As measured, Al0.5In0.5N (alloy, wurtzite, P63mc) has an optical gap of 2.56 eV (film, sputtered on sapphire, degenerate n-type 10^20-10^21 cm-3, Burstein-Moss shifted). At the QSGW with the vertex level, InAlN₂ in Pna2₁ shows a vertex-corrected QSGW band gap of 3.50 eV and a vertex-corrected QSGW direct band gap of 3.50 eV. At the QSGW with the vertex level, Mg4Sb2Te in I-42d shows a vertex-corrected QSGW band gap of 0.73 eV and a vertex-corrected QSGW direct band gap of 0.73 eV.